First-principles data

* cadmium thioaluminate (space group I4/m): N12-SX cell volume V (Z = 2) 326.9 Å³, volume per atom 23.35 Å³
* NbKO$_2$ (space group P6$_3$/mmc): r2SCAN+rVV10 cell volume V (8 atoms) 100.0 Å³